Simulation summary

According to HSE12s+SOC, Ir₂CaSrSi₂ (No. 99) has a unit cell volume of 132.1 Å³ and a number of formula units Z of 1.
According to r²SCAN, Na2LiPO4 (Cmc21) has a volume of the conventional unit cell (Z = 4) of 383.7 Å³.
At the r2SCAN+rVV10 level, PuB2O6 (C2) shows a unit-cell volume of 227.5 Å³, a number of atoms in the cell of 18 and a volume per atom of 12.64 Å³.
At the GGA-PBEsol level, Pt₂YBaP₂ (No. 164) shows a unit cell volume (Z = 1) of 125.6 Å³.
At the GGA-PBE level, rock salt zirconium(III) nitride (No. 225) shows a conventional cell volume (Z = 4) of 96.32 Å³ and a volume per atom of 12.04 Å³.
According to GGA-PBE, half-Heusler PdScSb (No. 216) has a unit cell volume (Z = 4) of 259.0 Å³.
At the r²SCAN level, Cu₅LuS₄ (No. 11) shows a cell volume V of 332.0 Å³ and a number of formula units Z of 2.
At the HSE06+D3(BJ) level, VTe2 (R3m) shows a unit-cell volume (hexagonal axes, 9 atoms) of 210.4 Å³.